[r2SCAN+rVV10] Re1 Se2 Te2 W1 in P3m1: unit-cell volume (6 atoms) = 138.6 Å³, volume per atom = 23.10 Å³
[DFT (r2SCAN)] Ba3 La3 Nb1 O18 Ti4 in R3m: unit-cell volume (hexagonal axes) = 1120 Å³, number of formula units Z = 3
[DFT (r2SCAN)] F6 Ge1 Hg2 Sr1 in Fm-3m: unit-cell volume (40 atoms) = 676.0 Å³
[MACE-MPA-0 (machine-learned potential)] Al2 Ga2 Pd7 in P-6m2: unit-cell volume (Z = 1) = 175.1 Å³, volume per atom = 15.92 Å³
[AM05] Al3 As2 In1 Sb2 in R3m: unit-cell volume (hexagonal axes) = 659.8 Å³, number of formula units Z = 3
[r2SCAN+U] Al1 Co1 Li2 O4 in C2/m: unit-cell volume (Z = 2) = 127.7 Å³, volume per atom = 7.980 Å³
[AM05] hcp Co in P63/mmc: unit-cell volume (2 atoms) = 20.54 Å³, volume per atom = 10.27 Å³
[DFT (LDA)] Cu3 In3 Sb2 in Pmm2: unit-cell volume (8 atoms) = 163.8 Å³, volume per atom = 20.48 Å³
[DFT (PBEsol)] Cd4 Cu1 Pd5 in P4/mmm: unit-cell volume = 158.5 Å³, number of formula units Z = 1
[GFN1-xTB (tight binding)] Cu1 Pt7 in Fm-3m: unit-cell volume (Z = 4) = 537.6 Å³, volume per atom = 16.80 Å³
[vdW-DF-cx] half-Heusler LiInGe in F-43m: unit-cell volume (Z = 4) = 257.9 Å³, volume per atom = 21.49 Å³
[DFT (PBEsol)] Pt2In2B in Immm: unit-cell volume (Z = 2) = 164.6 Å³
[DFT (r2SCAN)] TiTa2Mo3 in P4/mmm: unit-cell volume = 98.10 Å³, number of formula units Z = 1
[CHGNet 0.3.0+D3(BJ) (machine-learned potential)] K2 Li2 Se4 Ti1 in C222: unit-cell volume (Z = 2) = 444.8 Å³
[r2SCAN+rVV10] Hg1 Se4 Tl2 in I-4: unit-cell volume (14 atoms) = 409.6 Å³
[hybrid DFT (HSE06)] Ag5 Zn1 in P-6m2: unit-cell volume (6 atoms) = 104.0 Å³
[HISS] Cu1 Mg1 Sc1 Sn1 in F-43m: unit-cell volume (16 atoms) = 309.0 Å³, volume per atom = 19.32 Å³
[r2SCAN+rVV10] Rb3Sc2HfTe6 in C2/m: unit-cell volume (Z = 2) = 792.5 Å³
[HSE12s+SOC] Cd2 Rh3 Sb1 in P-3m1: unit-cell volume (Z = 1) = 96.80 Å³
[DFT (r2SCAN)] K2Mg3PbP4 in C222: unit-cell volume (Z = 2) = 526.9 Å³
[AM05] Mn1 Mo1 Ni2 in I4/mmm: unit-cell volume (Z = 2) = 92.71 Å³, volume per atom = 11.59 Å³
[DFT (LDA)] Br2 Cl4 Cs2 La1 Na1 in I4/mmm: unit-cell volume = 645.4 Å³, number of atoms in the cell = 20
[r2SCAN+rVV10] Ba3 O18 Pb3 Sr2 Ta4 in P-6: unit-cell volume = 481.6 Å³, number of formula units Z = 1
[MACE-MPA-0 (machine-learned potential)] Pd2 V3 in I4/mmm: unit-cell volume = 141.8 Å³, number of formula units Z = 2
[hybrid DFT (HSE06)] Co1 H6 Li1 Na2 in Fm-3m: unit-cell volume (Z = 4) = 342.9 Å³
[PET-OMat-S (machine-learned potential)] Al3 Ni2 Ru1 in P2/m: unit-cell volume = 75.35 Å³, number of atoms in the cell = 6
[DFT (r2SCAN)] As1 N1 O1 Th2 in P2/m: unit-cell volume (Z = 2) = 199.6 Å³, volume per atom = 19.96 Å³
[hybrid DFT (HSE06)] B82-Zr2Al in P6_3/mmc: unit-cell volume (6 atoms) = 122.9 Å³
[HSE06+D3] H4GeNBr3 in R3: unit-cell volume (hexagonal axes) = 560.5 Å³, number of atoms in the cell = 27, volume per atom = 20.76 Å³
[DFT (r2SCAN)] Al3 H1 Li1 N3 O1 in C2/m: unit-cell volume = 356.8 Å³, number of formula units Z = 4
[DFT (r2SCAN)] Ni1 O6 Se1 Sr2 in Fm-3m: unit-cell volume = 456.4 Å³, number of atoms in the cell = 40
[DFT (r2SCAN)] ordered Li3Se0.5S1.5 in R-3: unit-cell volume (hexagonal axes) = 544.2 Å³, number of atoms in the cell = 30